DFT results

| compound | space group | theory | result |
|---|---|---|---|
| Ag2BGaSe4 | I-4 | r2SCAN | cell volume (16 atoms) 351.4 Å³ |
| γ-AlTi | P4/mmm | PBEsol | unit-cell volume 31.56 Å³; number of atoms in the cell 2 |
| Al4AsGa4PSb6 | Cm | PET-OMat-S (machine-learned potential) | unit cell volume 904.3 Å³; number of formula units Z 2 |
| Br2HNd | P6_3/mmc | r2SCAN+rVV10 | cell volume V (8 atoms) 191.9 Å³ |
| Al3B4Na3O12 | F-43c | r2SCAN | unit cell volume (Z = 8) 2543 Å³; volume per atom 14.45 Å³ |
| Cu4GeS6Si | Cm | PBEsol | unit-cell volume 420.8 Å³; number of formula units Z 2; volume per atom 17.53 Å³ |
| CdPb2SeTe2 | Imm2 | PBEsol | unit cell volume 354.2 Å³; number of formula units Z 2; volume per atom 29.52 Å³ |
| Re3Sn | Pm-3n | r2SCAN | unit cell volume 128.0 Å³; number of formula units Z 2; volume per atom 16.00 Å³ |
| FeO6SbV | P4_2nm | r2SCAN+U+rVV10 | unit cell volume 190.3 Å³; number of formula units Z 2; volume per atom 10.57 Å³ |
| Cs2PbTe2 | P-1 | r2SCAN | conventional cell volume (Z = 4) 1078 Å³; volume per atom 53.90 Å³ |
| Na2MgSnS4 | I-4 | r2SCAN | unit cell volume (Z = 2) 409.8 Å³ |
| Sb2SrV | I4/mmm | PBEsol | unit cell volume 415.7 Å³; number of formula units Z 4; volume per atom 25.98 Å³ |
| Ba3CaRu2O9 | P-3m1 | r2SCAN | volume of the unit cell 209.7 Å³; number of formula units Z 1 |
| Zr3S4Te2 | P3m1 | r2SCAN+D3(BJ) | unit-cell volume 228.1 Å³; number of atoms in the cell 9; volume per atom 25.35 Å³ |
| GdMoO4Sr | Cmc2_1 | r2SCAN+U | conventional cell volume (Z = 4) 397.6 Å³ |
| BeCuGaSe4Sr | P3_1 | r2SCAN | volume of the conventional unit cell (24 atoms) 552.0 Å³ |
| Ir2Se3 | R-3c | r2SCAN | cell volume V (hexagonal axes, 30 atoms) 572.7 Å³; volume per atom 19.09 Å³ |
| C13H11NO3S | P-1 | r2SCAN+rVV10 | unit cell volume (58 atoms) 557.4 Å³ |
| AlHgY2 | P4/mmm | LDA | conventional cell volume 92.09 Å³; number of formula units Z 1 |
| Ga2Ge2Sr | P-3m1 | r2SCAN | unit cell volume 116.1 Å³; number of formula units Z 1 |
| Ag2BaSe2SiTe2 | Fmm2 | r2SCAN | conventional cell volume (Z = 4) 936.9 Å³ |
| C9H6BrClS | P2_1/c | r2SCAN+rVV10 | unit-cell volume 879.1 Å³; number of atoms in the cell 72 |
| GeO8Zr3 | Cmmm | rigid-ion Morse (force field) | cell volume V 285.6 Å³; number of atoms in the cell 24 |
| GeMgO6Y2 | R3 | r2SCAN | unit cell volume (hexagonal axes, Z = 3) 330.9 Å³ |
| γ-Pt2Zn11 | - | r2SCAN | conventional cell volume 736.3 Å³; number of atoms in the cell 52; volume per atom 14.16 Å³ |
| CsIO3 | R3m | HSE06 | volume of the unit cell (hexagonal axes) 320.1 Å³; number of formula units Z 3 |
| S2Te2TiW | P3m1 | r2SCAN+D3(BJ) | volume of the conventional unit cell (Z = 1) 133.7 Å³ |
| ordered In0.5Al0.5As | Pna2_1 | HSE06 | volume of the conventional unit cell 407.5 Å³; number of atoms in the cell 16; volume per atom 25.47 Å³ |
| Ge2HfTaZr2 | P4mm | HSE06 | volume of the conventional unit cell 113.0 Å³; number of atoms in the cell 6; volume per atom 18.84 Å³ |
| Mg2OsY3 | Cmmm | r2SCAN | volume of the unit cell 596.9 Å³; number of formula units Z 4 |
| ordered ScSe0.5Te0.5 | R-3m | HISS | unit cell volume (hexagonal axes) 270.0 Å³; number of atoms in the cell 12 |
| MnTe | P6_3/mmc | MACE-MPA-0 (machine-learned potential) | volume of the conventional unit cell (4 atoms) 95.68 Å³ |